{"compound": "tetragonal Ba2SrInC", "space_group": "P4/mmm", "method": "r²SCAN", "density ρ [g cm⁻³]": 4.672, "mean NN distance [Å]": 3.013, "lattice parameter c [Å]": 5.654, "mean distance d_avg of the 6 nearest atoms from the C site [Å]": 2.791}
{"compound": "rhombohedral Co5Cu3", "space_group": "R-3m", "method": "GGA-PBEsol", "density ρ [g cm⁻³]": 9.380, "mean NN distance [Å]": 2.471, "lattice parameter along the a axis [Å]": 4.941, "lattice parameter c [Å]": 12.19, "mean distance d_avg of the 12 nearest atoms from the Co site [Å]": 2.476}
{"compound": "amorphous In39Ga32Sn29 oxide", "method": "r2SCAN+rVV10", "remark": "a learned potential made the glass", "density ρ [g cm⁻³]": 6.432, "E-modulus [GPa]": 123.859, "average number of nearest neighbors per cation": 5.522, "average bond distance [Å]": 2.065, "energy of formation ΔEf [eV per atom]": -1.847}
{"compound": "a-TiO2-ZrO2-Al2O3 (molar ratio 64.9:27:8.1)", "method": "r2SCAN+rVV10", "remark": "a learned potential made the glass", "density ρ [g cm⁻³]": 4.31}
{"compound": "monoclinic ScTi3N5", "space_group": "Cm", "method": "r²SCAN", "density ρ [g cm⁻³]": 4.38, "decomposition energy (negative if stable) [meV per atom]": 56, "cohesive energy [eV per atom]": 6.42}
{"compound": "cubic ordered AgI0.25Cl0.75", "space_group": "Pm-3m", "method": "r²SCAN", "density ρ [g cm⁻³]": 5.914, "mean NN distance [Å]": 2.857, "lattice parameter along the a axis [Å]": 5.715, "average distance between Cl and its 6 nearest neighbours [Å]": 2.857, "average distance between I and its 6 nearest neighbours [Å]": 2.857}
{"compound": "rhombohedral TiTa2Au2C2", "space_group": "R-3m", "method": "r²SCAN", "density ρ [g cm⁻³]": 14.10, "cohesive energy [eV per atom]": 6.65, "DOS at EF [per eV per atom]": 0.43}
{"compound": "Fe3GaZn2", "space_group": "P6/mmm", "method": "r²SCAN", "remark": "not the ground state", "density ρ [g cm⁻³]": 6.663, "mean NN distance [Å]": 2.521, "lattice parameter along the a axis [Å]": 5.003, "lattice parameter c [Å]": 4.231, "mean distance d_avg of the 9 nearest atoms from the Zn site [Å]": 2.670}
{"compound": "Mg5Ta3N8", "space_group": "R-3m", "method": "r²SCAN", "density ρ [g cm⁻³]": 7.78, "decomposition energy (negative if stable) [meV per atom]": 36, "cohesive energy [eV per atom]": 5.72, "DOS at EF [per eV per atom]": 0.16}
{"compound": "ZnGa6Ge2S14", "space_group": "C2", "method": "r²SCAN", "density ρ [g cm⁻³]": 3.59, "decomposition energy (negative if stable) [meV per atom]": 21, "cohesive energy [eV per atom]": 3.65}
{"compound": "β-Mn-type Mo3Al2C", "method": "r2SCAN+rVV10", "density ρ [g cm⁻³]": 7.34, "decomposition energy (negative if stable) [meV per atom]": 65, "cohesive energy [eV per atom]": 5.74, "DOS at EF [per eV per atom]": 0.60}
{"compound": "orthorhombic Cu2In", "space_group": "Pnma", "method": "r²SCAN", "density ρ [g cm⁻³]": 9.034, "mean NN distance [Å]": 2.629, "lattice parameter along the a axis [Å]": 5.464, "lattice parameter b [Å]": 4.003, "lattice parameter c [Å]": 8.131, "mean distance d_avg of the 12 nearest atoms from the Cu site [Å]": 2.752}
{"compound": "MgAg5Zn2", "space_group": "I4/mmm", "method": "r²SCAN", "remark": "elastically unstable", "density ρ [g cm⁻³]": 8.71}
{"compound": "orthorhombic Ag3SbSe4", "space_group": "Pmn21", "method": "r2SCAN+rVV10", "density ρ [g cm⁻³]": 6.04, "decomposition energy (negative if stable) [meV per atom]": 46, "cohesive energy [eV per atom]": 3.00}
{"compound": "triclinic TiMo6Se8", "space_group": "P-1", "method": "r²SCAN", "density ρ [g cm⁻³]": 6.67, "cohesive energy [eV per atom]": 4.64}
{"compound": "cubic GdFe2", "space_group": "Fd-3m", "method": "GGA-PBEsol", "density ρ [g cm⁻³]": 9.91, "decomposition energy (negative if stable) [meV per atom]": -31, "DOS at EF [per eV per atom]": 0.92}
{"compound": "monoclinic Li3AlGa2O6", "space_group": "Cm", "method": "r²SCAN", "density ρ [g cm⁻³]": 3.737, "mean NN distance [Å]": 1.792, "lattice parameter along the a axis [Å]": 5.318, "lattice parameter b [Å]": 9.211, "lattice parameter c [Å]": 5.436, "angle β between the conventional lattice vectors a and c [degrees]": 109.1}
{"compound": "orthorhombic lithium iron arsenate", "space_group": "Fdd2", "method": "r2SCAN+U", "density ρ [g cm⁻³]": 3.32}
{"compound": "monoclinic Be3CuSe2Te2", "space_group": "C2", "method": "r²SCAN", "density ρ [g cm⁻³]": 5.100, "mean NN distance [Å]": 2.312, "lattice parameter along the a axis [Å]": 12.20, "lattice parameter b [Å]": 5.475, "lattice parameter c [Å]": 5.419, "angle β between the conventional lattice vectors a and c [degrees]": 115.1}
{"compound": "monoclinic ordered CdSnSb0.5As1.5", "space_group": "C2", "method": "r2SCAN+rVV10", "density ρ [g cm⁻³]": 5.69, "decomposition energy (negative if stable) [meV per atom]": 11, "cohesive energy [eV per atom]": 2.83, "DOS at EF [per eV per atom]": 0.00}
{"compound": "tetragonal Ti2Fe4AlSb", "space_group": "P4/mmm", "method": "BEEF-vdW", "density ρ [g cm⁻³]": 7.47, "decomposition energy (negative if stable) [meV per atom]": -22}
{"compound": "a-SiO2-La2O3 (molar ratio 78:22)", "method": "a learned potential", "density ρ [g cm⁻³]": 3.840, "atomic number density [atoms/nm³]": 67.13, "coordination number averaged over all cations": 5.105}
{"compound": "C6H8BN3", "space_group": "Cc", "method": "r2SCAN+D4", "density ρ [g cm⁻³]": 1.33, "decomposition energy (negative if stable) [meV per atom]": 329}
{"compound": "hexagonal Hf36Si17C18Sb", "space_group": "P-6m2", "method": "r²SCAN", "density ρ [g cm⁻³]": 10.74, "decomposition energy (negative if stable) [meV per atom]": 123, "cohesive energy [eV per atom]": 7.06, "DOS at EF [per eV per atom]": 0.35}